First-principles data

We ran r²SCAN+rVV10 on K2BaSn2S4 in C2/m, #12 and found that its E(VB) − E(VB−1) is 1.34 eV. We ran r²SCAN+rVV10 on Nb4Co3 in P6/mmm and found that its calculated band gap Eg is 0.00 eV. We ran r²SCAN+rVV10 on a (001)-oriented surface of Ba3Zr2Se7 in I4/mmm, #139 (Se termination above Ba) and found that its depth of empty surface states below the conduction band minimum is 0.17 eV and its mean in-plane tensile surface stress is 0.5 N/m. When Ti6Mn5Rh in Immm, #71 is calculated with DFT (r2SCAN), the mean Bader atomic volume of titanium is 10.1 Å^3, the mean Bader atomic volume of manganese is 16.6 Å^3 and the mean Bader atomic volume of rhodium is 21.3 Å^3. When K3Na4Hg4 in Immm, #71 is calculated with DFT (r2SCAN), the volume-normalized absorption cross section of a small nanosphere in water (400–700 nm) is 98 μm²/μm³ and the volume-normalized absorption cross section of a small nanosphere in water (700–1350 nm) is 6.3 μm²/μm³. We ran r²SCAN+rVV10 on Rb2MnS2 in Ibam, #72 (300 K) and found that its force from third-order IFCs as % of that from second-order IFCs at classical thermal displacements is 25, its 100 × τ_4ph⁻¹/τ_total⁻¹ for heat-carrying modes is 11 and its 100 × κC/(κP + κC) is 9. When ZrGeO4 in I41/a, #88 (biaxial ε∥ = +3%, (001) plane) is calculated with DFT (r2SCAN), the lowest optical phonon frequency at Γ (imaginary shown as negative) is 171.2 cm-1, the ε∞ (isotropic average) is 4.634, the directionally averaged long-wavelength refractive index is 2.153 and the Δn (ne − no) is -0.068. We ran r²SCAN+rVV10 on Ta4Pd3Se12 in C2/m, #12 and found that its n(Pd 4d) per atom summed over filled states is 8.9, its EF-referenced center of mass of the occupied Pd 4d partial DOS is -3.94 eV, its n(Ta 5d) per atom summed over filled states is 3.8, its n(Se 4p) per atom summed over filled states is 4.3 and its EF-referenced center of mass of the occupied Se 4p partial DOS is -3.65 eV. We ran r²SCAN+rVV10 on I-42d CdSnP2(110) on P-4m2 InGaAs2(112) [zincblende (110)], fit 2 and found that its work of separation W_sep is 1.55 J m-2, its distance between the closest film and substrate atoms is 2.35 Å and its interfacial dipole is 0.11 eV. We ran hybrid DFT (HSE06) on BaMgB2O5 in C2, #5 (+1% biaxial strain parallel to (100), zero out-of-plane strain) and found that its ⟨dNN⟩ is 1.581 Å, its shortest Ba–X distance (X in the first shell) is 2.725 Å and its maximum first-shell bond length around barium is 3.131 Å. When InGaB2N4 in I-42m, #121 (biaxial ε∥ = +1.6%, (110) plane) is calculated with DFT (LDA), the calculated band gap Eg is 1.72 eV. When GdTaO4 (001) with a Bi2SiO5 (100) overlayer is calculated with r²SCAN+rVV10, the shortest nearest-neighbor distance across the interface is 2.16 Å. When La5Co2 in C2/c, #15 is calculated with DFT (r2SCAN), the E_f is -0.03 eV per atom. When LuGaCO in R-3m, #166 is calculated with optB88-vdW, the calculated Eg^dir is 1.476 eV. When BaGa2Te2S2 in Cccm, #66 (600 K) is calculated with r²SCAN+rVV10, the median group velocity vg of the heat carriers in the direction of maximum thermal conductivity is 1.4 km s⁻¹ and the median phonon scattering time for heat-carrying modes in the direction of best heat conduction is 3.2 ps. We ran r²SCAN+rVV10 with HSE06 band edges on PdTe (10-11) on hexagonal CdSe (10-10) (remark: this method failed a lab check: a barrier's change between two metals on one substrate) and found that its Schottky barrier Φn is 0.42 eV and its Schottky barrier Φp is 1.03 eV. We ran r²SCAN+rVV10 and r²SCAN on Te2SeO7 in Pmn21 and found that its Frohlich constant for electrons is 3.59, its polaronic binding energy of a conduction electron is 204 meV, its effective mass of the electron polaron is 3.7 m₀, its Fröhlich coupling constant α for holes is 4.07, its binding energy of the hole polaron is 233 meV and its hole effective mass including the polaron correction is 5.4 m₀. We ran DFT (r2SCAN) on Y3Pt4Si4 in Immm, #71 and found that its mean Bader atomic volume of yttrium is 14.2 Å^3, its mean Bader atomic volume of platinum is 22.1 Å^3 and its mean Bader atomic volume of silicon is 15.8 Å^3. When electrons in Ba2LaTaO6 in P21/c is calculated with r²SCAN + SOC, the peak thermoelectric power factor per relaxation time at 300 K is 16 ×10¹⁰ W/(m K² s), the peak thermoelectric power factor per relaxation time at 600 K is 46 ×10¹⁰ W/(m K² s) and the peak thermoelectric power factor per relaxation time at 900 K is 72 ×10¹⁰ W/(m K² s). When C32H20Cu2Mo4N4O17 in P-1, #2 is calculated with r²SCAN+rVV10, the K/G is 2.56, the longitudinal sound velocity vL is 3.56 km s⁻¹, the speed of sound (transverse waves) is 1.81 km s⁻¹, the vm is 2.02 km s⁻¹, the Debye temp. is 275 K and the κL,min is 0.83 W/m·K. When CoPt12Sn3 in P4/mmm, #123 is calculated with DFT (r2SCAN), the elastic stiffness constant C11 is 307 GPa, the elastic stiffness constant C12 is 186 GPa, the elastic stiffness constant C13 is 187 GPa, the elastic stiffness constant C33 is 299 GPa, the elastic stiffness constant C44 is 78.0 GPa and the elastic stiffness constant C66 is 79.9 GPa. We ran DFT (r2SCAN) on Y2VRu3 in P63/mmc, #194 and found that its plasma frequency along the a axis is 2.6 eV and its plasma energy along the c axis is 2.7 eV. We ran hybrid DFT (HSE06) on C8H18Cl2N2O2Zn in P-1 and found that its calculated smallest direct band-gap energy Eg,dir is 6.52 eV and its calculated electronic band gap Eg with SOC included is 6.52 eV. We ran DFT (r2SCAN) on SrAlSn2 in P21/m, #11 and found that its lightness in the CIE L*a*b* color space is 77, its CIELAB a* (+ red, − green) is -1, its color parameter b* is -6 and its CIELAB chroma is 6.